Sr2CrN3 (space group P-1, no. 2), S replacing N (S_{N}), 2i site at (0.13, 0.35, 0.74), under the growth conditions most favorable for the defect by r2SCAN with HSE06 band edges -> defect formation energy ΔHD,q (q = +1, EF = EV) 1.27 eV, defect formation energy ΔHD,q (q = 0, EF = EV) 2.16 eV, defect formation energy ΔHD,q (q = -1, EF = EV) 4.67 eV
Ni4GeP (space group Pnma, no. 62) by DFT-r2SCAN -> formation energy -0.40 eV per atom